Simulation summary

Task: estimate the r2SCAN+rVV10 result for Li2PbGeBr6 (space group R3).
Answer: electron effective mass in the ab plane 1.3 mₑ and effective electron mass in the c direction 0.99 mₑ

Task: estimate the r2SCAN+rVV10 result for Ti3Ru3AsP2 (space group Pnma).
Answer: crystal density 7.68 g cm⁻³, energy above the lowest-energy combination of other phases 8 meV/atom, energy of cohesion 6.01 eV atom⁻¹ and total DOS at the Fermi energy 0.72 per eV per atom

Q: What does DFT (LDA) give for VS2H (space group R3m)?
A: The calculated band gap is 0.97 eV.

Q: What does DFT-r2SCAN give for LaCrOS2 (space group Pnma) (at 600 K)?
A: The lattice contribution to the thermal conductivity along a within one grain of size 100 nm is 1.8 W m-1 K-1, the κL along b in a single 100 nm grain is 4.9 W m-1 K-1 and the intragrain lattice thermal conductivity along c for a grain size of 100 nm is 1.4 W m-1 K-1.